[DFT (r2SCAN)] SmAgS2 (P43212): unit cell volume (32 atoms) = 769.0 Å³, volume per atom = 24.03 Å³